Calculated properties

compound  symmetry  case  functional  result
GaGeNSr2  #11  for T = 600 K  r2SCAN  median MFP of heat-carrying phonons 15 nm; median heat-carrier speed 2.4 km s⁻¹; thermal-conductivity-weighted median phonon lifetime 5.7 ps
CoLaP2Ru  #119  -  r2SCAN  electron occupation of the 4d subshell per ruthenium atom 7.4; centre of gravity of the occupied Ru 4d states with respect to the Fermi energy -3.55 eV; electron occupation of the 3p subshell per phosphorus atom 3.5; centre of gravity of the occupied P 3p states with respect to the Fermi energy -4.65 eV
CO2  Pa-3  at 4 GPa  PET-OMAD-S+D3(BJ) (machine-learned potential)  minimum optical phonon frequency ω_min at the Γ point (imaginary modes negative) 99.23 cm^-1
cubic lead sulfide (100)/matlockite-type lead fluorobromide (001) interface  -  -  r²SCAN+rVV10  work per unit area to separate the interface into two free surfaces 0.331 J m⁻²; minimum atom–atom distance between film and substrate 3.28 Å; interface dipole barrier 0.162 eV
CrO6PbSe  #5  -  HSE06  theoretical minimum direct band gap 2.02 eV; theoretical band gap including spin-orbit coupling 1.94 eV
L12 Al3Li  -  -  r2SCAN  ΔHf -0.08 eV atom⁻¹
MgTa2O6  P42/mnm  Mg vacancy  r²SCAN with HSE06 band edges  number of unpaired electrons (q = +3) 1; number of unpaired electrons (q = +2) 0.00; number of unpaired electrons (q = +1) 1; number of unpaired electrons (q = 0) 0.00; number of unpaired electrons (q = -2) 0.00
Bi6PdPt  #12  -  r²SCAN+rVV10  product of resistivity and electron mean free path along the least favourable axis 24.5 ×10⁻¹⁶ Ω m²